Calculations on SbBN₂ [R3m, rhombohedral] with DFT-LDA yield a conventional cell volume (hexagonal axes) of 126.5 Å³ and a number of formula units Z of 3.

Calculations on Mg₂HgTe₃ [Pnnm, orthorhombic] with r²SCAN+rVV10 yield a unit cell volume of 822.0 Å³, a number of formula units Z of 4 and a volume per atom of 34.25 Å³.

Calculations on BaIrIn₄ [Pmma, orthorhombic] with r2SCAN meta-GGA yield a cell volume (Z = 2) of 307.6 Å³ and a volume per atom of 25.63 Å³.

With r2SCAN meta-GGA, we obtain for ZrNiRhSi2 [I-4m2] a unit cell volume (Z = 2) of 143.9 Å³.

Calculations on Li₂CaGeSe₂S₂ [Fmm2, orthorhombic] with r²SCAN+SOC yield a unit cell volume of 682.8 Å³ and a number of formula units Z of 4.

Calculations on Ga3As2Sb [P3m1] with DFT (PBEsol) yield a unit-cell volume of 147.6 Å³ and a number of formula units Z of 1.

With r2SCAN meta-GGA, we obtain for Sr₄AuCd₃ [Pmm2, orthorhombic] a cell volume V of 271.0 Å³, a number of formula units Z of 1 and a volume per atom of 33.88 Å³.

With r²SCAN+D3(BJ), we obtain for corundum-type titanium(III) oxide [R3̄c, rhombohedral] a volume of the unit cell (hexagonal axes) of 306.3 Å³ and a number of formula units Z of 6.

Calculations on MnBC [P-6m2] with DFT (PBE) yield a volume of the conventional unit cell of 24.59 Å³ and a number of atoms in the cell of 3.

With r²SCAN+rVV10, we obtain for Cs₂CaH₄ [I4/mmm, tetragonal] a unit cell volume of 318.1 Å³ and a number of formula units Z of 2.

With r2SCAN meta-GGA, we obtain for AuTeO4 [P21/c] a unit cell volume of 145.4 Å³ and a number of formula units Z of 2.

With r2SCAN meta-GGA, we obtain for ZrWCo4Ga2 [I41/amd] a unit cell volume of 421.4 Å³ and a number of atoms in the cell of 32.

Calculations on In₂Se₃ (indium(III) selenide) [Cmc2₁, orthorhombic] with optB86b-vdW yield a cell volume (Z = 4) of 524.4 Å³.

With r2SCAN meta-GGA, we obtain for Cd₃HgSSe₃ [Amm2, orthorhombic] a unit cell volume of 451.3 Å³ and a number of formula units Z of 2.

Calculations on Sn₃GeO₈ [C2/m, monoclinic] with rigid-ion Morse (force field) yield a unit cell volume (24 atoms) of 270.7 Å³.

Calculations on ZnGeP2S6 [P3] with r²SCAN+D4 yield a unit cell volume (Z = 1) of 209.5 Å³.